Simulation summary

With r2SCAN+rVV10, we obtain for monolayer GaSe on Re(0001) a unrelaxed work of separation of 1.048 J/m², a spacing of 2.497 Å and a work function of the contact of 5.038 eV.

With HSE06 hybrid DFT, we obtain for NiPdTeO6 (P42nm, no. 102) a frequency of the strongest infrared line in HSE06 of 554 cm⁻¹, a strength of the strongest infrared line in HSE06 of 2288 km/mol per formula unit, a strength per volume of all the infrared lines in HSE06 of 77.69 km/mol per Å³, a share of the strongest infrared line in the strength of all, in HSE06 of 31 % and a highest vibration at Γ, without the longitudinal shift, in HSE06 of 788 cm⁻¹.

Calculations on Se_As in Na3AsS3 (trisodium trithioarsenite) (P213, no. 198) with r2SCAN with HSE06 band edges (remark: further charges may be stable) yield an emission width at 300 K (electron capture at charge 0) of 0.52 eV.

Calculations on ZrPdIn (P-62m, no. 189) with r2SCAN meta-GGA yield a colour CIELAB (L*) of 80, a colour CIELAB (a*) of 1, a colour CIELAB (b*) of 5 and a colour CIELAB (C*) of 5.

With r2SCAN meta-GGA, we obtain for Sc3C4 (Cmcm) a formation energy of -0.6 eV/atom.

With HSE06+SOC, we obtain for BaTe2 (barium ditelluride) (Pnma, no. 62) a undoped Seebeck coefficient (a, 600 K) of 70 μV/K, a undoped Seebeck coefficient (a, 900 K) of 87 μV/K, a undoped Seebeck coefficient (b, 600 K) of -365 μV/K, a undoped Seebeck coefficient (b, 900 K) of -284 μV/K, a undoped Seebeck coefficient (c, 600 K) of 646 μV/K and a undoped Seebeck coefficient (c, 900 K) of 466 μV/K.

With HSE06 hybrid DFT, we obtain for CoPdPt6Ge4 (Pm, no. 6) a formation energy of -0.4 eV/atom.

With r2SCAN meta-GGA, we obtain for ScFeGa5 (P4/mmm, no. 123) (remark: metallic, and in good metals electrons carry most of the heat) a bulk over shear modulus of 1.66, a longitudinal sound speed of 5.02 km/s, a transverse sound speed of 2.90 km/s, a mean sound speed of 3.22 km/s, a Debye temperature of 379 K and a minimum lattice thermal conductivity of 0.94 W/(m K).

Calculations on GdFeSi (P4/nmm, no. 129) with r2SCAN meta-GGA yield an electrons per atom (filled shells, Si 3p) of 3.1 and a band centre from the Fermi level (filled shells, Si 3p) of -2.89 eV.

Calculations on CsAg3Cl6 (P1, no. 1) with r2SCAN+rVV10 yield a nearest neighbours (Ag–Cl) of 2.42 Å and a nearest neighbours (Cs–Cl) of 3.29 Å.

Calculations on electrons in LaInTeO6 (P312) with HSE06+SOC yield a Seebeck coefficient at 600 K (doping 1e+18 per cm³) of -489 μV/K, a Seebeck coefficient at 600 K (doping 1e+19 per cm³) of -293 μV/K and a Seebeck coefficient at 600 K (doping 1e+20 per cm³) of -121 μV/K.

Calculations on Y2S3 (diyttrium trisulfide) (Fddd, no. 70) ((001) biaxial strain, ε = -2%) with r2SCAN meta-GGA yield a lattice constant a of 7.795 Å, a lattice constant b of 10.88 Å, a lattice constant c of 23.87 Å, a density of 3.597 g/cm³, a mean distance to the nearest neighbour of 2.706 Å and a shortest distance from Y to its first shell of neighbours of 2.694 Å. Experiment gives unstrained Y2S3 (P21/m) a density of 3.82 g/cm³.

Calculations on IrPdSi (Pnma, no. 62) with r2SCAN meta-GGA yield a bulk modulus of 217 GPa.

With r2SCAN meta-GGA, we obtain for Na3Li2Fe3Zr2Ti2O15 (P321, no. 150) a shear modulus of 44 GPa and a Young's modulus of 116 GPa.

With r2SCAN meta-GGA, we obtain for SmCuGa3 (I4mm) a wavelength (dip in reflectance) of 690 nm and a reflectance (dip in reflectance) of 54 %.

Calculations on Au2Zn5 (C2/c, no. 15) with r2SCAN meta-GGA yield an elastic constant (C44) of 30.8 GPa, an elastic constant (C55) of 25.4 GPa, an elastic constant (C66) of 7.8 GPa, an elastic constant (C15) of 14.0 GPa, an elastic constant (C25) of -0.1 GPa and an elastic constant (C35) of 3.7 GPa.